Computed values

Calculations on MnPt2 [Pnma] with TM yield a magnetic moment of 0.00 μB per formula unit. With PBE, we obtain for HfGe2 [Cmcm] a magnetic moment of 0.00 μB per formula unit.